First-principles data

Task: estimate the r2SCAN with dielectric-dependent hybrid r2SCAN band edges result for the SiO₂/Si(111) heterojunction, abrupt model (remark: the glass was annealed by switching bonds; doubtful; this method missed its lab check).
Answer: barrier from the valence band of the semiconductor to the conduction band of the insulator 4.37 eV